K3ErCl6 (P21/c)
functional: HSE06
remark: 4f levels left out
calculated minimum direct energy gap: 6.70 eV

monoclinic Zn<sub>2</sub>Cd<sub>2</sub>OTe<sub>3</sub> (C2, #5)
functional: PBEsol
lowest q = 0 optical phonon frequency ν<sub>opt</sub> (minus sign if imaginary): 43.20 cm-1

monoclinic vanadium pentafluoride (Cc, #9), P = 1.5 GPa
functional: MACE-MPA-0+D3(BJ) (machine-learned potential)
remark: without LO-TO splitting
ω<sub>max</sub>(Γ): 790 cm-1

CoPtGe (P21/m)
functional: r2SCAN
μ_0M_s: 0.40 T
spin polarization P at the Fermi energy: -47 %

tetragonal intermetallic Ta<sub>4</sub>CoBe (P4/mcc, #124), (211)-oriented surface
functional: the study of adsorption in HSE06 (starting from r²SCAN's structures)
DFT-HSE06 adsorption energy of atomic oxygen: -2.816 eV

orthorhombic intermetallic Ba<sub>2</sub>Pd<sub>3</sub>Ga<sub>5</sub> (Ibam, #72)
functional: r2SCAN
number of 4p electrons per gallium atom in filled states: 2.2
Ga 4p-band center vs. E<sub>F</sub> (occupied states): -2.69 eV

SnSe2 (R-3m), carriers: electrons
functional: a model fitted to full electron-phonon transport (PBEsol, on bands fitted to HSE06's)
highest direction-averaged electron power factor (PF), modelled by a fit to full matrix elements: 11 μW/(cm K²)

rhombohedral intermetallic Zn<sub>3</sub>Al (R-3m, #166)
functional: r²SCAN, from the Fermi surface
average plasma frequency ω<sub>p</sub>: 7.70 eV

trigonal B<sub>2</sub>Al<sub>4</sub>N<sub>5</sub>As (P3m1, #156)
functional: PET-OMAD-S (machine-learned potential)
lowest q = 0 optical phonon frequency ν<sub>opt</sub> (minus sign if imaginary): 50.12 cm-1

trigonal strontium magnesium vanadium oxide Sr<sub>3</sub>MgV<sub>2</sub>O<sub>9</sub> (P-3m1, #164)
functional: r2SCAN
ab-plane effective electron mass: 1.2 m_e
m<sub>e</sub>* along c: 1.4 m_e

triclinic CaCeEuYBi<sub>2</sub>Au<sub>2</sub>O<sub>12</sub> (P1, #1)
functional: r2SCAN
shear modulus: 38.2 GPa
Young modulus: 102 GPa

monoclinic lanthanum silver fluoride LaAg<sub>3</sub>F<sub>6</sub> (P2<sub>1</sub>/c, #14)
functional: r2SCAN
energy above hull (E<sub>hull</sub>): 98 meV atom⁻¹
crystal binding energy relative to isolated atoms: 4.18 eV per atom
theoretical density: 6.42 g/cm^3

orthorhombic intermetallic La<sub>2</sub>YNi<sub>2</sub> (Cmmm, #65)
functional: r2SCAN
mean La Bader volume: 25.9 Å3
mean Y Bader volume: 30.9 Å3
mean Ni Bader volume: 21.2 Å3

Rh2CrGa (Fm-3m)
functional: r²SCAN + spin-orbit coupling
Rh orbital magnetic moment (spin quantization axis along [1 1 −1]): -0.015 μB
Rh orbital magnetic moment (spin quantization axis along [1 −1 0]): -0.004 μB

tetragonal intermetallic TiTaMoRu (P4mm, #99)
functional: r2SCAN
ρλ along the worst axis: 11.1 ×10⁻¹⁶ Ω m²

monoclinic C<sub>6</sub>H<sub>6</sub>BrN<sub>5</sub> (P2<sub>1</sub>, #4)
functional: HSE06
calculated electronic band gap: 3.3 eV

cubic sodium titanium arsenide Na<sub>8</sub>TiAs<sub>4</sub> (Fd-3m, #227)
functional: r2SCAN
number of 3d electrons per titanium atom in filled states: 2.8
barycentre of the filled part of the Ti 3d band referenced to the valence band edge E<sub>v</sub>: -1.36 eV
number of 4s electrons per arsenic atom in filled states: 1.7
barycentre of the filled part of the As 4s band referenced to the valence band edge E<sub>v</sub>: -9.37 eV
number of 4p electrons per arsenic atom in filled states: 4.5
barycentre of the filled part of the As 4p band referenced to the valence band edge E<sub>v</sub>: -1.25 eV

cubic intermetallic Co<sub>2</sub>GaAl (Fm-3m, #225), (110)-oriented surface, 8.0 Å thick film
functional: r2SCAN
remark: doubtful: the cells may be in different spin or electronic states, so their differences needn't come from the stated change
WF: 4.9 eV

triclinic C<sub>13</sub>H<sub>18</sub>N<sub>2</sub>O<sub>3</sub>Sn (P-1, #2)
functional: r²SCAN+rVV10
energy above hull (E<sub>hull</sub>): 219 meV atom⁻¹
crystal binding energy relative to isolated atoms: 4.62 eV per atom
theoretical density: 1.87 g/cm^3
ΔE<sub>f</sub> with SOC: -0.193 eV per atom

cubic intermetallic Cr<sub>6</sub>GaAl (Pm-3, #200)
functional: r2SCAN
Cr–Cr nearest-neighbor distance: 2.43 angstrom
d<sub>NN</sub>(Cr–Al): 2.72 angstrom
d<sub>NN</sub>(Cr–Ga): 2.72 angstrom

orthorhombic barium yttrium chromium oxide Ba<sub>2</sub>YCr<sub>3</sub>O<sub>7</sub> (Pmmm, #47)
functional: r²SCAN+U
d<sub>NN</sub>(Cr–O): 1.96 angstrom
d<sub>NN</sub>(Y–O): 2.41 angstrom
d<sub>NN</sub>(Ba–O): 2.77 angstrom

hexagonal titanium gallium nitride Ti<sub>2</sub>GaN (P6<sub>3</sub>/mmc, #194)
functional: r2SCAN
width of the energy window where the principal components of Re ε differ in sign: 0.00 eV
C*: 4
L* colour parameter: 79
CIELAB a*: -4
CIELAB b*: 2
minimum ħω_p over polarizations: 3.61 eV

C30H32N2 (P-1)
functional: r²SCAN+rVV10
electron density-of-states effective mass: 5.8 m_e
electron effective density of states (Nc) at 300 K: 3.5e+20 cm⁻³
energy of the next conduction band above the lowest one: 0.01 eV
valence-band density-of-states effective mass: 17 m_e
VB effective density of states at 300 K: 1.8e+21 cm⁻³
VB1–VB2 splitting: 0.12 eV

tetragonal magnesium zinc nitride Mg<sub>2</sub>ZnN<sub>2</sub> (I4/mmm, #139), self-trapped hole polaron
functional: r2SCAN
remark: no self-trapped carrier was found
self-trapping energy: 0.00 eV

tetragonal Ti<sub>3</sub>Cr<sub>2</sub>C<sub>2</sub>N<sub>3</sub> (I4mm, #107), at the lattice parameters of Zr<sub>3</sub>Cr<sub>2</sub>C<sub>2</sub>N<sub>3</sub>
functional: r2SCAN
DOS within ~0.2 eV of E<sub>F</sub>: 0.208 states/eV per atom
near-E<sub>F</sub> spin polarization: 5.72 %
maximum site-projected spin moment: 3.048 μB

triclinic Fe<sub>8</sub>B<sub>15</sub>C (P1, #1), double counting: fixed, bands: pbesol, kelvin: 600
functional: PBEsol+DMFT at 600 K with a fixed double counting
percentage of magnetic-ion-derived states at the poorer edge of the DMFT gap E<sub>g</sub>, reported as 0 if E<sub>g</sub> is zero or set by a wide band: 0.00 %

tetragonal BaRh<sub>2</sub>AsP (I4mm, #107)
functional: r2SCAN
ε′(633 nm): 3.6
imaginary part of the dielectric function at 633 nm: 8.8

triclinic C<sub>24</sub>H<sub>26</sub>O<sub>6</sub>S<sub>2</sub> (P-1, #2)
functional: r²SCAN+rVV10 shifted to the HSE06 gap
static index of refraction (electronic only): 1.78
ion-clamped dielectric constant: 3.15
index of refraction at 589 nm: 1.83
long-wavelength birefringence: 0.315
Δn at 589 nm: 0.377
Abbe value: 17

NbRu4Ga3 (Im-3m)
functional: r2SCAN
theoretical density: 10.46 g/cm^3
energy above the lowest-energy combination of other phases: 33 meV atom⁻¹
crystal binding energy relative to isolated atoms: 5.46 eV per atom
density of states at the Fermi level: 0.47 per eV per atom

monoclinic Y<sub>4</sub>GeTe<sub>4</sub> (C2/m, #12), point defect N<sub>Te</sub>, most favourable growth environment for this defect, position 4i, (x, y, z) = (0.4, 0, 0.6)
functional: r²SCAN+rVV10 with HSE06 band edges
remark: further charges may be stable
formation energy at the VBM for charge state -1: 1.77 eV

Cu (100)/ML SnS
functional: r²SCAN+rVV10 with HSE06 band edges
remark: this method failed a lab check: a barrier's change between two contacts, against spectra
n-type SBH: 0.76 eV
p-type SBH: 1.378 eV

Ta4Co3 (P6/mmm)
functional: r2SCAN
calculated electronic band gap: 0.0 eV